DFT results

r2SCAN+rVV10 run on Zn2SiSe4 (space group P-42m) finished: unit cell volume (7 atoms) = 161.3 Å³
MACE-MPA-0 (machine-learned potential) run on Mg2Zn3S5 (space group R3m) finished: unit cell volume (hexagonal axes) = 642.6 Å³, number of atoms in the cell = 30
PET-MAD-S 1.6 (machine-learned potential) run on Cs4Li4Se3S (space group Cm) finished: unit cell volume = 912.7 Å³, number of formula units Z = 2
DFT (PBEsol) run on Ga4Sc2AlInO12 (space group P1) finished: unit cell volume (20 atoms) = 228.4 Å³
DFT (r2SCAN) run on VMoB2 (space group Amm2) finished: unit cell volume (8 atoms) = 77.20 Å³
DFT (r2SCAN) run on PbTl2Se2O8 (space group R-3m) finished: unit cell volume (hexagonal axes) = 643.3 Å³, number of formula units Z = 3, volume per atom = 16.50 Å³
GFN1-xTB (tight binding) run on hcp Cu finished: unit cell volume (2 atoms) = 27.99 Å³, volume per atom = 14.00 Å³
MACE-MPA-0 (machine-learned potential) run on RuRh (space group P-3m1) finished: unit cell volume = 55.81 Å³, number of atoms in the cell = 4, volume per atom = 13.95 Å³